{"formula": "Ag7Cd", "sg": "Fm-3m", "xc": "SCAN+rVV10", "unit cell volume [Å³]": 546.1, "number of atoms in the cell": 32}
{"formula": "Ca₂AsI", "sg": "R3̄m", "xc": "GGA-PBEsol", "cell volume V (hexagonal axes) [Å³]": 358.7, "number of formula units Z": 3}